{"formula": "MoVSr2O6", "sg": "I4/m, tetragonal", "xc": "r2SCAN+U", "net moment [μB/formula unit]": 0.00}
{"formula": "Ni5Co4", "sg": "I4/mmm, tetragonal", "xc": "r2SCAN+SOC", "total magnetic moment [μB per formula unit]": 10.81}
{"formula": "LuRhAl5", "sg": "P4/mmm", "xc": "PBE", "net magnetic moment [μB per formula unit]": 0.00}
{"formula": "CdBaGeTe4", "sg": "Ama2, orthorhombic", "xc": "r2SCAN+rVV10", "total spin moment [μB/formula unit]": 0.00}
{"formula": "WRuO5", "sg": "I4mm, tetragonal", "xc": "PBEsol", "remark": "another spin order may be lower", "total spin moment [μB/formula unit]": 0.89}
{"formula": "GaPbBaF7", "sg": "C2/m, monoclinic", "xc": "r2SCAN", "total spin moment [μB/formula unit]": 0.00}
{"formula": "Na4Cd2As2O", "sg": "I4/mmm", "xc": "HSE06", "magnetic moment per formula unit [μB]": 0.00}
{"formula": "niobium(IV) selenide (NbSe2)", "sg": "P-6m2, hexagonal", "xc": "r2SCAN+D4", "remark": "the magnetic order is undecided", "M_tot [μB per formula unit]": 0.88}
{"formula": "Co3KO6", "sg": "Pmm2, orthorhombic", "xc": "r2SCAN", "magnetic moment [μB/formula unit]": 0.00}
{"formula": "K3CuO4", "sg": "Immm", "xc": "r2SCAN", "remark": "the magnetic order is undecided", "total magnetic moment [μB per formula unit]": 2.0}
{"formula": "Ni5Pd", "sg": "Cmmm, orthorhombic", "xc": "r2SCAN", "total magnetic moment [μB per formula unit]": 4.17}
{"formula": "LaCaBa2Sb3", "sg": "Pnma, orthorhombic", "xc": "r2SCAN+rVV10", "magnetic moment [μB/formula unit]": 0.00}
{"formula": "MnMo4W3", "sg": "Im-3m, cubic", "xc": "r2SCAN", "total spin moment per formula unit [μB]": 2.45}
{"formula": "uranyl tellurite (UTeO5)", "sg": "Imma, orthorhombic", "xc": "r2SCAN+rVV10", "total spin moment [μB/formula unit]": 0.00}
{"formula": "BiBaTlTeO6", "sg": "F-43m, cubic", "xc": "r2SCAN+rVV10", "net magnetic moment [μB per formula unit]": 0.00}
{"formula": "Ga3Pt7", "sg": "C2/m, monoclinic", "xc": "PBE", "total magnetic moment [μB/formula unit]": 0.00}
{"formula": "SnCo3Mn2", "sg": "P-3m1, trigonal", "xc": "SCAN", "remark": "another spin order may be lower", "net moment per formula unit [μB]": 9.31}
{"formula": "GaIn13MnMgLiAs16", "sg": "P1, triclinic", "xc": "r2SCAN+rVV10", "remark": "the magnetic order is undecided", "magnetic moment [μB per formula unit]": 4.06}
{"formula": "Pb8Bi9Te9", "sg": "C2/m", "xc": "rev-vdW-DF2", "magnetic moment [μB per formula unit]": 0.00}
{"formula": "CoBiSr2O6", "sg": "P21/c, monoclinic", "xc": "r2SCAN+U", "total magnetic moment [μB/formula unit]": 0.00}
{"formula": "Fe3Ga", "sg": "Immm", "xc": "LDA", "magnetic moment per formula unit [μB]": 4.96}
{"formula": "Zr3Al", "sg": "P63/mmc", "xc": "r2SCAN", "net magnetic moment [μB per formula unit]": 0.00}
{"formula": "KCuZrTe3", "sg": "Cmcm", "xc": "HSE06", "total magnetic moment [μB per formula unit]": 0.00}
{"formula": "MgAl3ON3", "sg": "Pmn21", "xc": "r2SCAN", "total spin moment [μB/formula unit]": 0.00}